DFT results

With r2SCAN, we obtain for LaZn3Ga3 (P21/m) an average La Bader charge of 1.44 e, an average Zn Bader charge of -0.12 e and an average Ga Bader charge of -0.36 e.

Calculations on Ba4BiTe2Br (I4/mmm) with r2SCAN+rVV10 yield an average Ba Bader charge of 1.38 e, an average Bi Bader charge of -1.79 e, an average Te Bader charge of -1.43 e and an average Br Bader charge of -0.86 e.

Calculations on Sr2AuGa4Al3 (P-4m2) with r2SCAN yield an average Sr Bader charge of 1.36 e, an average Au Bader charge of -1.13 e, an average Ga Bader charge of -1.09 e and an average Al Bader charge of 0.93 e.

Calculations on Cs2RbAlAs2 (Ibam) with r2SCAN+rVV10 yield an average Cs Bader charge of 0.69 e, an average Rb Bader charge of 0.70 e, an average Al Bader charge of 1.89 e and an average As Bader charge of -1.99 e.

Calculations on BaSrPb (Pnma) with r2SCAN yield an average Ba Bader charge of 1.15 e, an average Sr Bader charge of 1.25 e and an average Pb Bader charge of -2.40 e.

Calculations on Ti3Tc2Ag (P4/mmm) with r2SCAN yield an average Ti Bader charge of 1.29 e, an average Tc Bader charge of -1.43 e and an average Ag Bader charge of -1.01 e.

Calculations on Mg9In2Ga (P4/mmm) with r2SCAN yield an average Mg Bader charge of 1.12 e, an average In Bader charge of -3.30 e and an average Ga Bader charge of -3.51 e.

With r2SCAN, we obtain for RhPt6Zn (P4/mmm) an average Rh Bader charge of 0.34 e, an average Pt Bader charge of -0.19 e and an average Zn Bader charge of 0.80 e.